DFT results

Compound	Space group	Theory	Remark	Total magnetic moment per formula unit [μB]
Sn3MoO6	P21/c, monoclinic	r2SCAN+rVV10	-	0.00
Hf2TiTaO8	P2	r2SCAN	another spin order may be lower	1.00